Calculated properties

Hf<sub>4</sub>Pt<sub>4</sub>Zn<sub>3</sub>Cd in P-1, +1.2% (010) biaxial strain / r2SCAN meta-GGA / DOS within ~0.4 eV of E<sub>F</sub>: 0.385 states/eV per atom / E<sub>strained</sub> − E<sub>unstrained</sub>: 4.283 meV atom⁻¹ / mean biaxial stress (tension positive): 3.353 GPa
Ba<sub>4</sub>RhSbO<sub>8</sub> in Cmmm / r2SCAN meta-GGA / E_above_hull: 0.0 meV atom⁻¹ / E<sub>coh</sub> per atom: 5.14 eV atom⁻¹ / density: 6.78 g/cc / heat of formation with spin-orbit effects included: -2.364 eV atom⁻¹
Fm-3m Cs2TeCl6(110) on F-43m BN(110) / r2SCAN+rVV10 with HSE06 band edges / valence band offset of Cs<sub>2</sub>TeCl<sub>6</sub> with respect to BN: 0.473 eV / conduction band offset of Cs<sub>2</sub>TeCl<sub>6</sub> with respect to BN: -2.13 eV
WSeS on PtSSe / r2SCAN+rVV10 / interlayer binding energy per unit area: 16.0 meV/Å^2 / vdW gap width: 3.45 angstrom / interface dipole Δ: 0.0170 eV
CaLuNi<sub>2</sub>Al<sub>4</sub> in Amm2 / r2SCAN meta-GGA / cell volume per atom: 18 Å³ per atom
I41/amd TiO2(112) on I-42d ZnGeAs2(100) / r2SCAN+rVV10 with HSE06 band edges / valence band offset of TiO<sub>2</sub> with respect to ZnGeAs<sub>2</sub>: -3.32 eV / conduction band offset of TiO<sub>2</sub> with respect to ZnGeAs<sub>2</sub>: -0.750 eV
ordered MoAs<sub>0.5</sub>P<sub>0.5</sub> in Pmn2<sub>1</sub> / r2SCAN+SOC / cell volume per atom: 15 Å³ per atom
La<sub>6</sub>As<sub>3</sub>TeSe<sub>2</sub> in C2/m / r2SCAN+rVV10 / lightness in the CIE L*a*b* color space: 57 / CIELAB a* (+ red, − green): -9 / color parameter b*: -4 / C*: 10
Au3SF2 in Immm, +1.6% uniaxial strain along [100] / HSE06+D3(BJ) / computed band gap E<sub>g</sub>: 0.0 eV
MgHf<sub>7</sub>C<sub>4</sub>N<sub>4</sub> in R3m / DFT-LDA / cell volume per atom: 12 Å³ per atom
ZrCd7Sb16 in C2 / r2SCANh / magnetization M: 0.0 Bohr magnetons per atom
cuprous oxide (111) [Pn-3m] with a SrSn(010) [Cmcm] overlayer / r2SCAN+rVV10 (remark: this method failed a lab check: work of separation) / interfacial work of separation: 1.52 J/m^2